crystal & space group & functional & result & experiment \\
\hline
K3In(AsO4)2 & C2/m & r²SCAN shifted to the HSE06 gap & RI (long-wavelength limit) 1.68; high-frequency dielectric constant 2.83; refractive index at 589 nm 1.70; zero-frequency electronic birefringence Δn(0) 0.016; birefringence at 589 nm 0.016; νd 48 & - \\
MnO2 & Pbcn & r²SCAN+U shifted to the HSE06 gap & RI (long-wavelength limit) 2.82; high-frequency dielectric constant 7.98; refractive index at 589 nm 3.14; zero-frequency electronic birefringence Δn(0) 0.064; birefringence at 589 nm 0.081; direct absorption edge (α = 1 μm⁻¹) 2.66 eV & MnO2 (pyrolusite, P42/mnm): refractive index = 2.4 (at 589 nm) \\
Cs2CeSm2S6 & C2/m & r²SCAN+rVV10 shifted to the HSE06 gap & RI (long-wavelength limit) 2.16; high-frequency dielectric constant 4.68; refractive index at 589 nm 2.32; zero-frequency electronic birefringence Δn(0) 0.174; birefringence at 589 nm 0.267; direct absorption edge (α = 1 μm⁻¹) 2.66 eV & - \\
CeAg2Sc2S6 & C2/m & r²SCAN shifted to the HSE06 gap & RI (long-wavelength limit) 2.65; high-frequency dielectric constant 7.05; refractive index at 589 nm 3.12; zero-frequency electronic birefringence Δn(0) 0.141; birefringence at 589 nm 0.292; direct absorption edge (α = 1 μm⁻¹) 2.07 eV & - \\